{"formula": "Hg3BeTe4", "sg": "P-43m", "xc": "r²SCAN+rVV10", "calculated least direct gap [eV]": 0.52}
{"formula": "LaSiBO5", "sg": "P3_1", "case": "p-type carriers", "xc": "r²SCAN+SOC", "highest power factor over relaxation time (300 K) [×10¹⁰ W/(m K² s)]": 19, "highest power factor over relaxation time (600 K) [×10¹⁰ W/(m K² s)]": 25, "highest power factor over relaxation time (900 K) [×10¹⁰ W/(m K² s)]": 26}
{"formula": "Na2TeO4", "sg": "I-42m", "xc": "r²SCAN+D3(BJ)-ATM", "remark": "without LO-TO splitting", "top optical phonon [cm⁻¹]": 802}
{"formula": "Pt2MnGa", "sg": "P4/mmm", "xc": "r²SCAN", "sizes of spin moments (with spin-orbit coupling, Mn) [μB]": 4.02}
{"formula": "HfCr2", "sg": "Fd-3m", "xc": "r²SCAN", "field gradient Vzz (Hf) [×10²¹ V/m²]": 4.69, "field gradient's asymmetry (Hf)": 0.78, "quadrupole coupling size (Hf) [MHz]": 383, "highest NQR line (Hf) [MHz]": 76.6, "field gradient Vzz (Cr) [×10²¹ V/m²]": -1.51, "field gradient's asymmetry (Cr)": 0.83}
{"formula": "Sr2TiVO6", "sg": "C2/m", "xc": "r²SCAN+U", "distance to the next valence band of its spin [eV]": 1.36}
{"formula": "Ag2HgGeTe2Se2", "sg": "Fmm2", "xc": "r²SCAN+rVV10", "sunlight absorbed by an opaque piece [%]": 68, "daylight through a 10 nm film [%]": 53, "width of hyperbolic range [eV]": 0.00, "mean interband ε2 from 800 to 2500 nm": 5.2}
{"formula": "BaMn2P2", "sg": "I4/mmm", "xc": "BLYP", "remark": "in its own antiferromagnetic order", "net moment [μB per atom]": 0.0}
{"formula": "Fe2RhAl3", "sg": "P4/mmm", "xc": "r²SCAN", "reflectance (450 nm) [%]": 46, "reflectance (550 nm) [%]": 51, "reflectance (633 nm) [%]": 51, "reflectance (650 nm) [%]": 52}
{"formula": "alumotantite (AlTaO4)", "case": "Tm atom occupying a Ta lattice site (Tm_Ta)", "xc": "r²SCAN with HSE06 band edges", "remark": "further charges may be stable", "zero phonon line (electron capture at charge -1) [eV]": 3.52, "relaxation energy (electron capture at charge -1) [eV]": 1.18, "mean phonon energy (electron capture at charge -1) [meV]": 67, "lower bound on the Huang Rhys factor (electron capture at charge -1)": 17.7, "classical barrier to nonradiative capture (electron capture at charge -1) [eV]": 1.15, "emission peak if radiative (electron capture at charge -1) [eV]": 2.34}
{"formula": "Zn2Pt3O8", "sg": "C2/m", "xc": "r²SCAN+SOC", "undoped conductivity over relaxation time (900 K) [×10¹⁸ per Ω m s]": 0.00089}
{"formula": "CaPt2Al", "sg": "P6_3/mmc", "xc": "r²SCAN", "absorption of a small sphere in water (400 to 700 nm) [μm²/μm³]": 23, "absorption of a small sphere in water (700 to 1350 nm) [μm²/μm³]": 7.9}
{"formula": "Zn2TiO4", "sg": "Fd-3m", "case": "at T = 300 K", "xc": "r²SCAN", "cubic forces at classical thermal displacements percent of harmonic": 17, "four phonon percent of heat carrying phonons scattering": 9, "tunnelling percent of conductivity": 8}
{"formula": "Ba2FeS3", "sg": "Pnma", "case": "at T = 600 K", "xc": "r²SCAN+rVV10", "cubic forces at classical thermal displacements percent of harmonic": 29, "four phonon percent of heat carrying phonons scattering": 9, "tunnelling percent of conductivity": 13}
{"formula": "Tl6Br5F", "sg": "C2/m", "xc": "r²SCAN+rVV10", "mean electron mass [electron masses]": 0.31}
{"formula": "AgGa8", "sg": "I4/mmm", "xc": "r²SCAN", "interband ε2 (3 eV)": 6.1, "interband ε2 (5 eV)": 1.6}
{"formula": "AgBiIn4S8", "sg": "R3m", "xc": "r²SCAN", "largest longitudinal e [C/m²]": 0.18, "largest longitudinal d [pC/N]": 2.9, "largest shear d [pC/N]": 5.4, "size of hydrostatic d [pC/N]": 0.7, "largest longitudinal g [mV m/N]": 21.7, "largest thickness coupling k2 [%]": 0.2}
{"formula": "LiMgHf2Rh4", "sg": "R-3m", "xc": "r²SCAN", "field gradient Vzz (Li) [×10²¹ V/m²]": -0.01, "field gradient Vzz (Mg) [×10²¹ V/m²]": 0.06, "field gradient's asymmetry (Mg)": 0.00, "quadrupole coupling size (Mg) [MHz]": 0.305, "highest NQR line (Mg) [MHz]": 0.092, "field gradient Vzz (Hf) [×10²¹ V/m²]": 0.19}
{"formula": "WMo2Te4Se2", "sg": "P3m1", "xc": "r²SCAN+rVV10", "energy of formation [eV per atom]": -0.3}
{"formula": "AgFeS2", "sg": "I-42d", "xc": "r²SCAN", "largest atomic moment [μB]": 3.39, "magnetisation [T]": 0.00, "lead of parallel spins over the best other order [meV per magnetic atom]": -484}
{"formula": "Mn7F16", "sg": "R-3", "xc": "r²SCAN+U", "volume [Å³ per atom]": 14}
{"formula": "Ca5Sn2", "sg": "Ibam", "xc": "r²SCAN", "mean Bader charge (Ca) [e]": 1.11, "mean Bader charge (Sn) [e]": -2.77}
{"formula": "CsMnPuS3", "sg": "Cmcm", "xc": "r²SCAN+rVV10", "effective density of valence states at 300 K [per cm³]": 5.8e+19, "distance to the next valence band of its spin [eV]": 0.00, "distance to the valence top of the other spin [eV]": 0.72}
{"formula": "H5NCl2", "sg": "Imm2", "case": "[010], [001] shear strain component = +1.8%", "xc": "rev-vdW-DF2", "remark": "doubtful", "hole mass (harmonic mean over directions) [m_e]": 4.182}
{"formula": "RbK2PuBr6", "sg": "P21/c", "xc": "r²SCAN+rVV10", "calculated least direct gap [eV]": 1.14, "calculated band gap with spin-orbit coupling [eV]": 0.96}
{"formula": "X1 phase Y2SiO5", "case": "vacant Y site (Va_Y), Wyckoff position 4e (0.03, 0.13, 0.23), at the chemical potential limit most favorable to the defect", "xc": "r²SCAN with HSE06 band edges", "formation energy with Fermi level at valence band top (charge +2) [eV]": 3.34, "formation energy with Fermi level at valence band top (charge +1) [eV]": 4.28, "formation energy with Fermi level at valence band top (charge 0) [eV]": 5.34, "formation energy with Fermi level at valence band top (charge -2) [eV]": 8.31, "formation energy with Fermi level at valence band top (charge -3) [eV]": 10.48}
{"formula": "Ba2(NO3)(OH)3", "sg": "P-62m", "xc": "r²SCAN", "largest Pockels coefficient [pm/V]": 0.43, "largest n3r [pm/V]": 2.03, "largest n3r over the permittivity along the field [pm/V]": 0.26}
{"formula": "Zn3Al2Te6", "sg": "R3", "case": "p-type carriers", "xc": "HSE06+SOC", "highest power factor over relaxation time (300 K) [×10¹⁰ W/(m K² s)]": 6.6, "highest power factor over relaxation time (600 K) [×10¹⁰ W/(m K² s)]": 17, "highest power factor over relaxation time (900 K) [×10¹⁰ W/(m K² s)]": 28}
{"formula": "DyCdGa", "sg": "P-62m", "xc": "HSE", "undoped Seebeck coefficient (a, 300 K) [μV/K]": -5, "undoped Seebeck coefficient (a, 600 K) [μV/K]": -10, "undoped Seebeck coefficient (a, 900 K) [μV/K]": -19, "undoped Seebeck coefficient (c, 300 K) [μV/K]": -15, "undoped Seebeck coefficient (c, 600 K) [μV/K]": -25, "undoped Seebeck coefficient (c, 900 K) [μV/K]": -24}
{"formula": "(110)-oriented MgHg2Te3 surface", "sg": "Cmc2_1", "case": "top layer MgHgTe2, then Hg2Te2", "xc": "r²SCAN+rVV10", "outer atoms move out from slab middle (Te) [Å]": 0.22, "outer atoms move out from slab middle (Mg) [Å]": -0.64, "outer atoms move out from slab middle (Hg) [Å]": -0.59}
{"formula": "Sc3RhInGa2Ge2", "sg": "Amm2", "xc": "r²SCAN", "calculated band gap [eV]": 0.0}
{"formula": "RuCuAl4", "case": "(100)-oriented film, thickness ≈ 12 Å", "xc": "GGA-PBEsol", "calculated band gap [eV]": 0.0}